Computed values

r2SCAN+rVV10 run on Be(0001) on RuSi(110) (caesium chloride structure) (remark: this method failed its lab check) finished: ideal work of separation (W_sep) = 3.08 J/m2, metal–substrate work of adhesion W_a (not exceeding 2σ_metal) = 3.08 J/m2, equilibrium contact angle = 57 degrees